When LiSrP (P6̄m2) is calculated with PBEsol, the unit cell volume (3 atoms) is 65.39 Å³.
When Ba2SrLu4O9 (R3) is calculated with r2SCAN, the volume of the conventional unit cell (hexagonal axes) is 765.0 Å³, the number of formula units Z is 3 and the volume per atom is 15.94 Å³.
When HfV2 (P63/mmc) is calculated with r2SCAN, the unit cell volume is 200.0 Å³ and the number of formula units Z is 4.
When TaMo₄ (I4/mmm) is calculated with vdW-DF3-opt1, the cell volume (Z = 2) is 158.4 Å³ and the volume per atom is 15.84 Å³.
We ran r2SCAN on TiO₂ (titanium dioxide) (P6₃/mmc) and found that its volume of the conventional unit cell is 292.2 Å³, its number of formula units Z is 4 and its volume per atom is 24.35 Å³.
When Fe3Ni3Sb2As (P-6) is calculated with PET-OMat-S (machine-learned potential) (remark: not the ground state), the unit cell volume is 132.9 Å³ and the number of atoms in the cell is 9.
We ran r2SCAN+rVV10+SOC on Nb₃Ru₅Ni₄ (Pmmm) and found that its cell volume is 159.9 Å³ and its number of formula units Z is 1.
When Sr₂Pd₃AuGe₄ (P4̄m2) is calculated with r2SCAN, the cell volume V (Z = 1) is 201.5 Å³ and the volume per atom is 20.15 Å³.